Q: What does r2SCAN meta-GGA give for PdGe (space group P2₁3) (under 5 GPa pressure)?
A: The softest optical mode frequency at q = 0 (negative if unstable) is 64.62 cm⁻¹.

Task: estimate the MACE-MPA-0 (machine-learned potential) result for TaPt (space group Pmma) (+1% uniaxial strain along [001]).
Answer: softest optical mode frequency at q = 0 (negative if unstable) 34.81 cm⁻¹

Task: estimate the PET-OMat-S (machine-learned potential) result for TaTiSi (space group P-62m).
Answer: softest optical mode frequency at q = 0 (negative if unstable) 117.4 cm⁻¹

Q: What does HSE06 hybrid DFT give for Li₂InGaSeTe₃ (space group P1) (under 6 GPa pressure)?
A: The softest optical mode frequency at q = 0 (negative if unstable) is 44.56 cm⁻¹.

Q: What does r²SCAN+D3(BJ) give for CTe₂ (space group Pa-3) (under 6 GPa pressure)?
A: The softest optical mode frequency at q = 0 (negative if unstable) is 29.58 cm⁻¹.

Q: What does r2SCAN meta-GGA give for Cd₄SnSe₃Te₂ (space group R3m)?
A: The softest optical mode frequency at q = 0 (negative if unstable) is 26.84 cm⁻¹.

Q: What does SevenNet-l3i5 (machine-learned potential) give for Nb₂CuC MAX phase?
A: The softest optical mode frequency at q = 0 (negative if unstable) is 67.01 cm⁻¹.

Task: estimate the r2SCAN meta-GGA result for ZnSnAs₂ (space group P-4m2).
Answer: softest optical mode frequency at q = 0 (negative if unstable) 63.36 cm⁻¹, orientation-averaged phonon thermal conductivity at 300 K 21.01 W m⁻¹ K⁻¹, basal-plane (⊥ c) lattice thermal conductivity at T = 300 K 21.92 W m⁻¹ K⁻¹, lattice thermal conductivity in the c direction at 300 K 19.17 W m⁻¹ K⁻¹ and κ_l,avg (300 K, no isotope scattering) 21.70 W m⁻¹ K⁻¹
Experimentally, ZnSnAs2 (I-42d) has a thermal conductivity of 7.4 W/(m K) (298 K). Experimentally, ZnSnAs2 (chalcopyrite, I-42d) has a thermal conductivity of 15 W/(m K) (300 K).

Task: estimate the PET-MAD-S 1.6 (machine-learned potential) result for MgCd₄Se₅ (space group R3m).
Answer: softest optical mode frequency at q = 0 (negative if unstable) 25.37 cm⁻¹

Task: estimate the r2SCAN meta-GGA result for Zr₃Pt₄As₄ (space group I-42m).
Answer: softest optical mode frequency at q = 0 (negative if unstable) 82.66 cm⁻¹, orientation-averaged phonon thermal conductivity at 300 K 4.987 W m⁻¹ K⁻¹, basal-plane (⊥ c) lattice thermal conductivity at T = 300 K 5.153 W m⁻¹ K⁻¹, lattice thermal conductivity in the c direction at 300 K 4.656 W m⁻¹ K⁻¹ and κ_l,avg (300 K, no isotope scattering) 5.008 W m⁻¹ K⁻¹

Q: What does GGA-PBEsol give for MgCdZnTe₃ (space group P6₃mc)?
A: The softest optical mode frequency at q = 0 (negative if unstable) is 18.04 cm⁻¹.

Q: What does rVV10 give for WSeTe (space group C2/m) (under biaxial strain of -3% in the (100) plane)?
A: The softest optical mode frequency at q = 0 (negative if unstable) is 93.06 cm⁻¹.